DFT-PBE predicts that Cs5GdS4 (P21212) has a unit-cell volume of 911.6 Å³, a number of atoms in the cell of 20 and a volume per atom of 45.58 Å³.
DFT-r2SCAN predicts that Ti2AlC MAX phase (P63/mmc) has a cell volume (Z = 2) of 110.9 Å³ and a volume per atom of 13.86 Å³.
PET-OMAD-S (machine-learned potential) gives TiCuSb (I4/mmm) a volume of the unit cell of 200.7 Å³ and a number of formula units Z of 4.
DFT-r2SCAN gives KH2N (P21/m) a conventional cell volume (8 atoms) of 104.8 Å³ and a volume per atom of 13.10 Å³.
rigid-ion Morse (force field) gives Li2CoTiO4 (P2/m) a cell volume V (Z = 1) of 74.69 Å³.
DFT-r2SCAN gives NiPtAl2 (Fm-3m) a cell volume V (16 atoms) of 210.6 Å³ and a volume per atom of 13.16 Å³.
r2SCANh predicts that Ca2GaPbN (P21/m) has a volume of the unit cell of 218.0 Å³, a number of formula units Z of 2 and a volume per atom of 21.80 Å³.
DFT-r2SCAN gives HfNbCS (P-6m2) a volume of the conventional unit cell (8 atoms) of 113.9 Å³.
r2SCAN+SOC predicts that BaRh2GeP (Fmm2) has a conventional cell volume (20 atoms) of 417.0 Å³ and a volume per atom of 20.85 Å³.
PET-OMat-S (machine-learned potential) gives Hg3BeSe2Te2 (Pmm2) a cell volume V of 238.1 Å³ and a number of formula units Z of 1.
rSCAN predicts that rock-salt ZrN (Fm-3m) has a conventional cell volume of 95.64 Å³ and a number of atoms in the cell of 8.
MACE-MPA-0+D3(BJ) (machine-learned potential) gives ordered Si0.75Ge0.25O2 (Cmmm) a volume of the conventional unit cell (24 atoms) of 200.3 Å³.